| compound | space group | method | result |
|---|---|---|---|
| tetragonal Co4NiPt3 | #139 | r2SCAN meta-GGA | cell volume V 204.3 Å³; number of atoms in the cell 16; volume per atom 12.77 Å³ |
| orthorhombic RbPdCrF6 | #47 | r2SCAN+U | cell volume V (Z = 1) 138.4 Å³; volume per atom 15.38 Å³ |
| rock-salt ZrO | - | r2SCAN meta-GGA | cell volume V (8 atoms) 95.70 Å³; volume per atom 11.96 Å³ |
| 2H-ScCuO2 | P63/mmc | rigid-ion Morse (force field) | cell volume V 101.8 Å³; number of formula units Z 2 |
| orthorhombic Nb5Pd | #65 | DFT-LDA | cell volume V (Z = 2) 199.2 Å³; volume per atom 16.60 Å³ |
| CrAl | P4/nmm | DFT (PBEsol) | cell volume V 51.13 Å³; number of formula units Z 2; volume per atom 12.78 Å³ |
| LiS | P-62m | PET-OMat-S (machine-learned potential) | cell volume V (12 atoms) 201.5 Å³ |
| orthorhombic WNi2Ir | #31 | r2SCAN meta-GGA | cell volume V 101.1 Å³; number of formula units Z 2 |
| TcP2O7 | P21 | r2SCAN meta-GGA | cell volume V (Z = 2) 263.8 Å³ |
| monoclinic CdZn3S4 | #6 | MACE-MPA-0 (machine-learned potential) | cell volume V (8 atoms) 173.2 Å³ |
| V5RhPt4 | P4/mmm | PET-OMat-S (machine-learned potential) | cell volume V 141.5 Å³; number of atoms in the cell 10 |
| cubic perovskite BaIrO3 | - | LAK | cell volume V 67.85 Å³; number of formula units Z 1 |
| cubic TiV | #221 | MEAM (force field) | cell volume V 32.57 Å³; number of formula units Z 1 |
| tetragonal Sc5Sb4S | #139 | HSEsol | cell volume V (Z = 2) 461.7 Å³; volume per atom 23.08 Å³ |
| cubic ZrTiAgZn | #216 | r2SCAN meta-GGA | cell volume V 290.7 Å³; number of formula units Z 4 |
| scheelite-type NaO4Re | - | DFT (PBE) | cell volume V (24 atoms) 359.5 Å³ |